Crystal; Symmetry; Case; Method; Remark; Result
Nb2TeSe5; Pm, monoclinic; -; TM; -; electronic DOS in a window of about ±0.4 eV centered on the Fermi energy 0.370 states/eV per atom
Ti4RuFe3; I4/mmm, tetragonal; I4/mmm atomic arrangement with 50% mixed pairs; MS-PBEl; -; electronic DOS in a window of about ±0.4 eV centered on the Fermi energy 0.261 states/eV per atom
NbVMo6; Amm2; Hf substituting for Nb, 1 in 4; PBEsol; -; electronic DOS in a window of about ±0.4 eV centered on the Fermi energy 0.546 states/eV per atom
ZrRh6Ge4; P-6m2, hexagonal; neutral interstitial C (C_i), 33-atom host supercell; TASK; -; electronic DOS in a window of about ±0.4 eV centered on the Fermi energy 0.393 states/eV per atom
Hf2Ti2SSe7; P3m1, trigonal; -; r2SCAN+rVV10; -; electronic DOS in a window of about ±0.4 eV centered on the Fermi energy 0.194 states/eV per atom
Nb4ZrB6; Cmmm, orthorhombic; -; PBEsol; -; electronic DOS in a window of about ±0.4 eV centered on the Fermi energy 0.211 states/eV per atom
ZrTi6VN4; Amm2, orthorhombic; neutral N vacancy defect (Va_N) (next to 5 Ti and 1 V), 24-atom host supercell; r2SCAN; -; electronic DOS in a window of about ±0.4 eV centered on the Fermi energy 0.607 states/eV per atom
Ta3W2Mo; Cmmm; +1% biaxial strain in the (100) plane; TM; -; electronic DOS in a window of about ±0.4 eV centered on the Fermi energy 0.785 states/eV per atom
Co3Ni5; Pmm2, orthorhombic; neutral Co-on-Ni antisite (CoNi) (site 4 of 5), 32-atom host supercell; r2SCAN+rVV10; -; "electronic DOS in a window of about ±0.4 eV centered on the Fermi energy 0.997 states/eV per atom; spin polarization near the Fermi level -73.12 %; total spin moment per cell 38.14 μ_B; largest atomic spin magnetic moment 2.004 μ_B"
AgCuO2; P63/mmc, hexagonal; substitutional Cd impurity at the Cu site (CdCu), 1 of 8 replaced; r2SCAN+D3(BJ)-ATM; -; "electronic DOS in a window of about ±0.4 eV centered on the Fermi energy 0.260 states/eV per atom; spin polarization near the Fermi level 18.00 %; total spin moment per cell 14.53 μ_B; largest atomic spin magnetic moment 0.974 μ_B"
cubic strontium ferrate(IV); -; substitutional K impurity at the Sr site (KSr), 1 of 8 replaced; r2SCAN+rVV10; -; "electronic DOS in a window of about ±0.4 eV centered on the Fermi energy 0.147 states/eV per atom; spin polarization near the Fermi level 2.80 %; largest atomic spin magnetic moment 3.210 μ_B"
CaIn4BiSb; Cm, monoclinic; -; HSE12; doubtful: it relaxed to a cell whose proportions differ from the given one's by over 8%; "electronic DOS in a window of about ±0.4 eV centered on the Fermi energy 0.400 states/eV per atom; formation energy referenced to the C2/m phases of CaIn4Bi2 and CaIn4Sb2 2.169 meV/atom"
InAl5N3P3; P3m1, trigonal; neutral P vacancy defect (VP) (next to 1 Al and 3 In), 48-atom host supercell; r2SCAN+D3(BJ)+SOC; -; electronic DOS in a window of about ±0.4 eV centered on the Fermi energy 0.084 states/eV per atom
Sr3Au4Al2; C2/m; Cu substituting for Au (3-fold site), 1 in 12; AM05; -; electronic DOS in a window of about ±0.4 eV centered on the Fermi energy 0.534 states/eV per atom
TiCu3Al8; C222, orthorhombic; -; TM; -; electronic DOS in a window of about ±0.4 eV centered on the Fermi energy 0.405 states/eV per atom
MnCuFeGe3; Imma, orthorhombic; -; r2SCAN; -; "electronic DOS in a window of about ±0.4 eV centered on the Fermi energy 0.531 states/eV per atom; spin polarization near the Fermi level 0.99 %; largest atomic spin magnetic moment 2.875 μ_B; formation energy referenced to the Cmmm phases of Mn2FeGe3 and Cu2FeGe3 23.39 meV/atom"